* Cu$_3$RuO$_6$ (space group R$\bar{3}$), V$_\text{O}^{0}$ defect: r²SCAN with the RPA's correction energy of a vacancy of O with the RPA's correction 1.33 eV